DFT results

1. Y4SnC2S (P-6m2): r2SCAN plasma frequency 3.26 eV, rms Fermi velocity 7.03 ×10⁵ m/s, resistivity times mean free path 39.4 ×10⁻¹⁶ Ω m², lowest plasma frequency 0.19 eV, highest plasma frequency 3.99 eV, resistivity times mean free path along best axis 26.4 ×10⁻¹⁶ Ω m²
2. 4H-Au (P63/mmc): r2SCAN plasma frequency 8.77 eV, rms Fermi velocity 13.8 ×10⁵ m/s, resistivity times mean free path 8.90 ×10⁻¹⁶ Ω m², lowest plasma frequency 8.20 eV, highest plasma frequency 9.05 eV, resistivity times mean free path along best axis 8.24 ×10⁻¹⁶ Ω m² [experiment: Au (Fm-3m): plasma energy 9.1 eV (Drude model parameter)]